Calculated properties

We ran r2SCAN+rVV10 on 1L SnS in contact with As(0001) and found that its unrelaxed interfacial cleavage energy is 0.337 J/m2, its interfacial separation d<sub>int</sub> is 3.175 Å, its work function Φ of the contact is 4.352 eV and its shift of the vacuum level caused by the 2D overlayer is -0.107 eV.
When 1L InSe in contact with NiAl(110) is calculated with r2SCAN+rVV10, the unrelaxed interfacial cleavage energy is 0.380 J/m2, the interfacial separation d<sub>int</sub> is 3.05 Å, the work function Φ of the contact is 4.86 eV and the shift of the vacuum level caused by the 2D overlayer is -0.253 eV.
We ran r2SCAN+rVV10 on 1L MoSSe (S side down) in contact with Au(110) and found that its unrelaxed interfacial cleavage energy is 0.842 J/m2, its interfacial separation d<sub>int</sub> is 2.453 Å, its work function Φ of the contact is 5.046 eV and its shift of the vacuum level caused by the 2D overlayer is -0.978 eV.
When monolayer BiOI on Rh(111) is calculated with r2SCAN+rVV10, the unrelaxed interfacial cleavage energy is 0.833 J/m2, the interfacial separation d<sub>int</sub> is 2.53 Å, the work function Φ of the contact is 5.22 eV and the shift of the vacuum level caused by the 2D overlayer is -0.808 eV.
When 1L SnSe<sub>2</sub> in contact with AuIn<sub>2</sub>(111) is calculated with r2SCAN+rVV10, the unrelaxed interfacial cleavage energy is 0.816 J/m2, the interfacial separation d<sub>int</sub> is 2.30 Å, the work function Φ of the contact is 4.24 eV and the shift of the vacuum level caused by the 2D overlayer is 0.830 eV.
When monolayer MoSSe (S side down) on Fe(110) is calculated with r2SCAN+rVV10, the unrelaxed interfacial cleavage energy is 1.66 J/m2, the interfacial separation d<sub>int</sub> is 2.10 Å, the work function Φ of the contact is 5.06 eV and the shift of the vacuum level caused by the 2D overlayer is -0.784 eV.
When 1L WS<sub>2</sub> in contact with TaSe<sub>2</sub> is calculated with r2SCAN+rVV10, the unrelaxed interfacial cleavage energy is 0.304 J/m2, the interfacial separation d<sub>int</sub> is 3.38 Å, the work function Φ of the contact is 5.62 eV and the shift of the vacuum level caused by the 2D overlayer is -0.125 eV.
We ran r2SCAN+rVV10 on 1L α-In<sub>2</sub>Se<sub>3</sub> (octahedral In down) in contact with TiN(110) (remark: the sheet didn't stay whole) and found that its unrelaxed interfacial cleavage energy is 3.008 J/m2, its interfacial separation d<sub>int</sub> is 2.39 Å, its work function Φ of the contact is 3.062 eV and its shift of the vacuum level caused by the 2D overlayer is 1.499 eV.
When monolayer PtTe2 on RhTe2 is calculated with r2SCAN+rVV10, the unrelaxed interfacial cleavage energy is 0.553 J/m2, the interfacial separation d<sub>int</sub> is 2.94 Å, the work function Φ of the contact is 5.18 eV and the shift of the vacuum level caused by the 2D overlayer is -0.486 eV.
We ran r2SCAN+rVV10 on 1L MoSSe (S side down) in contact with VN(100) and found that its unrelaxed interfacial cleavage energy is 0.781 J/m2, its interfacial separation d<sub>int</sub> is 2.71 Å, its work function Φ of the contact is 3.77 eV and its shift of the vacuum level caused by the 2D overlayer is 0.157 eV.
We ran r2SCAN+rVV10 on 1L HfSe<sub>2</sub> in contact with Mg(10-10) and found that its unrelaxed interfacial cleavage energy is 0.732 J/m2, its interfacial separation d<sub>int</sub> is 2.22 Å, its work function Φ of the contact is 3.76 eV and its shift of the vacuum level caused by the 2D overlayer is 1.04 eV.
When monolayer PbI2 on Ga(010) is calculated with r2SCAN+rVV10, the unrelaxed interfacial cleavage energy is 0.247 J/m2, the interfacial separation d<sub>int</sub> is 3.341 Å and the work function Φ of the contact is 4.826 eV.
When monolayer PtS2 on TiS2 is calculated with r2SCAN+rVV10, the unrelaxed interfacial cleavage energy is 0.276 J/m2, the interfacial separation d<sub>int</sub> is 3.19 Å, the work function Φ of the contact is 5.98 eV and the shift of the vacuum level caused by the 2D overlayer is -0.141 eV.
When 1L TiS<sub>3</sub> in contact with Ag(100) is calculated with r2SCAN+rVV10, the unrelaxed interfacial cleavage energy is 0.785 J/m2, the interfacial separation d<sub>int</sub> is 2.591 Å, the work function Φ of the contact is 4.294 eV and the shift of the vacuum level caused by the 2D overlayer is 0.631 eV.
We ran r2SCAN+rVV10 on monolayer GaTe on In(101) and found that its unrelaxed interfacial cleavage energy is 0.337 J/m2, its interfacial separation d<sub>int</sub> is 3.413 Å, its work function Φ of the contact is 3.901 eV and its shift of the vacuum level caused by the 2D overlayer is 0.033 eV.
When monolayer MoSe2 on Ta(100) is calculated with r2SCAN+rVV10 (remark: the sheet didn't stay whole), the unrelaxed interfacial cleavage energy is 3.167 J/m2, the interfacial separation d<sub>int</sub> is 2.065 Å, the work function Φ of the contact is 3.940 eV and the shift of the vacuum level caused by the 2D overlayer is 0.603 eV.
We ran r2SCAN+rVV10 on 1L ZrNCl in contact with Pd(100) and found that its unrelaxed interfacial cleavage energy is 0.583 J/m2, its interfacial separation d<sub>int</sub> is 2.56 Å, its work function Φ of the contact is 5.18 eV and its shift of the vacuum level caused by the 2D overlayer is -0.465 eV.
We ran r2SCAN+rVV10 on 1L GeSe in contact with In(101) and found that its unrelaxed interfacial cleavage energy is 0.544 J/m2, its interfacial separation d<sub>int</sub> is 3.13 Å, its work function Φ of the contact is 3.93 eV and its shift of the vacuum level caused by the 2D overlayer is 0.208 eV.
We ran r2SCAN+rVV10 on 1L MoTe<sub>2</sub> in contact with Ru(10-10) and found that its unrelaxed interfacial cleavage energy is 1.819 J/m2, its interfacial separation d<sub>int</sub> is 2.243 Å, its work function Φ of the contact is 4.831 eV and its shift of the vacuum level caused by the 2D overlayer is -0.457 eV.